{"compound": "NaTa3O8", "space_group": "Ibam", "system": "self-trapped electron", "method": "DFT-r2SCAN", "remark": "no self-trapped carrier was found", "trapping energy [eV]": 0.00}
{"compound": "chalcopyrite CdGeAs2", "space_group": "I-42d", "system": "excess electron self-trapped as a small polaron", "method": "r²SCAN+rVV10", "remark": "no self-trapped carrier was found", "trapping energy [eV]": 0.00}
{"compound": "Mg2C3", "space_group": "C2/m", "system": "self-trapped hole (STH)", "method": "DFT-r2SCAN", "remark": "no self-trapped carrier was found", "trapping energy [eV]": 0.00}
{"compound": "Na3NdSc2Te6", "space_group": "C2/m", "system": "excess electron self-trapped as a small polaron", "method": "r²SCAN+rVV10", "remark": "no self-trapped carrier was found", "trapping energy [eV]": 0.00}
{"compound": "La3AgSiSe7", "space_group": "P6_3", "system": "self-trapped hole (STH)", "method": "DFT-r2SCAN", "remark": "no self-trapped carrier was found", "trapping energy [eV]": 0.00}
{"compound": "Na4CdU3N8", "space_group": "R-3m", "system": "self-trapped hole (STH)", "method": "DFT-r2SCAN", "remark": "no self-trapped carrier was found", "trapping energy [eV]": 0.00}
{"compound": "C2H4K2N2O5", "space_group": "P21/c", "system": "self-trapped hole", "method": "r²SCAN+rVV10", "trapping energy [eV]": 0.91, "level above valence band [eV]": 2.06, "distortion energy [eV]": 1.15}
{"compound": "Ag2CdSiTeSe3", "space_group": "Cm", "system": "excess electron self-trapped as a small polaron", "method": "r²SCAN+rVV10", "remark": "no self-trapped carrier was found", "trapping energy [eV]": 0.00}